crystal	space group	theory	remark	net magnetic moment [μB/formula unit]
Sc2Hg2O	Fd-3m	r²SCAN+rVV10	-	0.00
VOsBe2	I4/mmm	r2SCAN	-	0.00
lithium strontium orthosilicate	I-42m	PBE	-	0.00
NpFe2	Fd-3m	r²SCAN+SOC	doubtful	0.19